Calculated properties

| compound | space group | theory | result |
|---|---|---|---|
| ScHfSb | #129 | HSEsol+SOC | unit cell volume (6 atoms) 133.2 Å³ |
| InBr | Fm-3m | r2SCAN+SOC | unit cell volume (8 atoms) 290.7 Å³ |
| Pd2InAl | #225 | DFT-r2SCAN | unit cell volume 254.4 Å³; number of formula units Z 4 |
| Rb2ZrAs2 | Ibam | DFT-r2SCAN | cell volume 743.4 Å³; number of atoms in the cell 20 |
| WRhP2 | P63/mmc | DFT-r2SCAN | cell volume (8 atoms) 115.8 Å³ |
| CsAcTe2 | #194 | DFT-r2SCAN | cell volume V (8 atoms) 373.2 Å³ |
| Zn2RhO4 | #74 | DFT-r2SCAN | cell volume V 305.2 Å³; number of atoms in the cell 28 |
| TiMoCSi | Pmm2 | vdW-DF2 | unit cell volume (Z = 2) 114.2 Å³; volume per atom 14.28 Å³ |
| zinc-blende GaAs | - | DFT-PBE | unit cell volume (8 atoms) 190.1 Å³ |
| Sn2Si3C5 | P3m1 | SevenNet-0 (machine-learned potential) | cell volume V 128.3 Å³; number of formula units Z 1 |
| Si7C4Ge3 | #160 | DFT (LDA) | unit-cell volume (hexagonal axes) 574.7 Å³; number of formula units Z 3 |
| FePtNi2 | Cmmm | PET-OMat-S (machine-learned potential) | unit-cell volume (8 atoms) 99.66 Å³; volume per atom 12.46 Å³ |